DFT results

When Mo₁₂Ga₂AlSi (Pmmm, No. 47) is calculated with r2SCAN meta-GGA, the average Bader charge of Mo is 0.00 e, the average Bader charge of Ga is -0.29 e, the average Bader charge of Al is 1.16 e and the average Bader charge of Si is -0.64 e.